DFT results

Q: What does the Bethe-Salpeter equation (on r²SCAN's bands) give for BeI2 (Ibam)?
A: The binding energy of the lowest singlet exciton by the Bethe-Salpeter equation is 0.651 eV, the height of the first bright exciton above the lowest singlet is 415 meV, the separation of the lowest singlet from the first that isn't dark is 0.000 meV, the total oscillator strength of the first bright exciton is 0.27 per nm³ and the best-polarised oscillator strength of the first bright exciton is 0.8 per nm³.

Q: What does the Bethe-Salpeter equation (on r²SCAN's bands) give for BaCu2O4 (Fmmm)?
A: The binding energy of the lowest singlet exciton by the Bethe-Salpeter equation is 1.470 eV, the height of the lowest singlet exciton above the lowest triplet is 612.7 meV, the best-polarised oscillator strength of the first bright exciton is 0.3 per nm³, the total oscillator strength of the first bright exciton is 0.09 per nm³, the separation of the lowest singlet from the first that isn't dark is 954 meV and the height of the first bright exciton above the lowest singlet is 954 meV.

Q: What does the Bethe-Salpeter equation (on r²SCAN's bands) give for F17H8Li8Mg6Rb5 (Amm2)?
A: The binding energy of the lowest singlet exciton by the Bethe-Salpeter equation is 1.134 eV, the height of the lowest singlet exciton above the lowest triplet is 1386.7 meV, the best-polarised oscillator strength of the first bright exciton is 18.0 per nm³, the total oscillator strength of the first bright exciton is 5.99 per nm³, the separation of the lowest singlet from the first that isn't dark is 0.000 meV and the height of the first bright exciton above the lowest singlet is 0.000 meV.